When ZrSi5C6 (P3m1, trigonal) is calculated with DFT (PBEsol), the volume of the unit cell (Z = 1) is 135.0 Å³.